Simulation summary

compound, space group, functional, remark, formation energy from the elements [eV/atom]
Zr5AuZn4, P4/mmm, DFT (r2SCAN), -, -0.35
PbBi₇O₈Cl₈, "P4mm, tetragonal", HSE06+D3, -, -1.29
MnCoAs, "Pnma, orthorhombic", DFT (r2SCAN), -, -0.29
BaLuO₆I, "P312, trigonal", WC, -, -2.00
AsSeCl, "P2₁/m, monoclinic", RPA@r²SCAN, doubtful: it includes the strain energy of another functional's geometry, -0.35
Al₂SbSe₄, "P4/nnc, tetragonal", r²SCAN+rVV10, -, -0.79
SrIr₃Zn₂, "P6/mmm, hexagonal", DFT (r2SCAN), -, -0.31
Pt₂IrTeSe₅, "Cm, monoclinic", DFT (r2SCAN), -, -0.42